We ran r2SCAN+rVV10 on tetragonal Cs2AgCl7 (space group I4/mmm) and found that its C11 is 28.9 GPa, its C12 is 23.5 GPa, its C13 is 4.4 GPa, its C33 is 46.8 GPa, its C44 is 5.4 GPa and its C66 is 16.5 GPa. We ran r2SCAN on orthorhombic Mg6Sn5Bi (space group Immm) and found that its C11 is 58.8 GPa, its C12 is 37.1 GPa, its C13 is 54.9 GPa, its C22 is 82.5 GPa, its C23 is 31.7 GPa and its C33 is 59.4 GPa.